Simulation summary

| Compound | Symmetry | Method | Result |
|---|---|---|---|
| InGa3AsBi3 | R3m | HSE12 | unit cell volume (hexagonal axes, Z = 3) 742.4 Å³; volume per atom 30.93 Å³ |
| Ge1 Rh4 Ti1 Zn2 | I4mm, No. 107 | SevenNet-l3i5 (machine-learned potential) | unit cell volume (32 atoms) 449.9 Å³; volume per atom 14.06 Å³ |
| Hf1 Mo4 N4 Ti3 | I4mm, No. 107 | r2SCAN | unit cell volume 292.1 Å³; number of formula units Z 2 |
| corundum-type In₂O₃ | R3̄c, No. 167 | LDA | unit cell volume (hexagonal axes, Z = 6) 371.3 Å³ |